Crystal & Symmetry & Case & Theory & Result \\
\hline
HgZn$_{4}$SSe$_{4}$ & R3m, rhombohedral & ε$_{biax}$ = +0.5% in the (10$\bar{1}$0) plane & Stillinger-Weber (force field) & min. optical phonon freq. at Γ (imag. as negative) 36.76 cm^-1 \\
MoZn$_{8}$ & I4/mmm, tetragonal & constrained to the MoPd$_{8}$ lattice & r2SCAN meta-GGA & min. optical phonon freq. at Γ (imag. as negative) 69.63 cm^-1 \\
Ge$_{2}$Mg$_{2}$STe$_{3}$ & P4/mmm, tetragonal & - & SevenNet-0 (machine-learned potential) & min. optical phonon freq. at Γ (imag. as negative) -155.2 cm^-1 \\
RhPdZnAl & P4mm, tetragonal & ε_[110] = +3%, uniaxial & HSE06 hybrid DFT & min. optical phonon freq. at Γ (imag. as negative) 109.5 cm^-1 \\
CaPdCuGe2 & I-4m2 & - & DFT (PBEsol) & min. optical phonon freq. at Γ (imag. as negative) 53.67 cm^-1; ρ$_{ab}$ (phonon-limited, 300 K) 23.99 μΩ cm; phonon-induced electrical resistivity in the c direction at 300 K 14.63 μΩ cm; electron-phonon interaction constant lambda 0.542; average distance an electron travels between collisions at 300 K 6.060 nm \\
Te$_{2}$As$_{2}$Se & R$\bar{3}$m, rhombohedral & - & PBEsol+D3 & min. optical phonon freq. at Γ (imag. as negative) 60.79 cm^-1 \\
Ta$_{2}$HfSiC$_{4}$ & P3m1, trigonal & - & r2SCAN meta-GGA & min. optical phonon freq. at Γ (imag. as negative) 48.45 cm^-1 \\
Y$_{2}$Pt$_{2}$Zn & Immm, orthorhombic & - & DFT (PBEsol) & min. optical phonon freq. at Γ (imag. as negative) 83.60 cm^-1; electron-phonon interaction constant lambda 0.357; average distance an electron travels between collisions at 300 K 6.240 nm \\
MgCd3Te4 & Pmm2 & +3.6% shear strain between [001] and [010] & HSE06 hybrid DFT & min. optical phonon freq. at Γ (imag. as negative) 35.23 cm^-1 \\
MnAu$_{2}$Ga & Fm$\bar{3}$m, cubic & constrained to the MnCu$_{2}$Ga lattice & HSEsol & min. optical phonon freq. at Γ (imag. as negative) 132.0 cm^-1 \\
SrNi$_{2}$Si & R$\bar{3}$m, rhombohedral & - & PET-OMat-S (machine-learned potential) & min. optical phonon freq. at Γ (imag. as negative) 76.19 cm^-1 \\
CdSnAsSb & R3m, rhombohedral & ε_[0001] = +1.5%, uniaxial & r2SCAN meta-GGA & min. optical phonon freq. at Γ (imag. as negative) 39.17 cm^-1 \\